DFT results

Task: estimate the an optimally tuned hybrid (PBE-based) result for Sr₃GaP₃ (Cmce).
Answer: tuned short-range exact-exchange mixing parameter 24.5 % and spread of the WF selected for tuning 3.37 Å²

Q: What does an optimally tuned hybrid (PBE-based) give for chalcopyrite magnesium germanium diphosphide?
A: The tuned short-range exact-exchange mixing parameter is 23.0 % and the spread of the WF selected for tuning is 2.94 Å².

Q: What does an optimally tuned hybrid (PBE-based) give for AgMg₂AlSe₄ (I4̄2m)?
A: The tuned short-range exact-exchange mixing parameter is 39.4 % and the spread of the WF selected for tuning is 2.52 Å².

Q: What does an optimally tuned hybrid (PBE-based) give for α-CsSO2F (Pnma)?
A: The tuned short-range exact-exchange mixing parameter is 48.2 % and the spread of the WF selected for tuning is 3.10 Å².

Q: What does an optimally tuned hybrid (PBE-based) give for KBi₂CuS₄ (Cmc2₁)?
A: The tuned short-range exact-exchange mixing parameter is 24.0 % and the spread of the WF selected for tuning is 2.23 Å².

Task: estimate the an optimally tuned hybrid (PBE-based) result for Mg₂Cd₃TeS₄ (I4̄m2).
Answer: tuned short-range exact-exchange mixing parameter 35.0 % and spread of the WF selected for tuning 3.41 Å²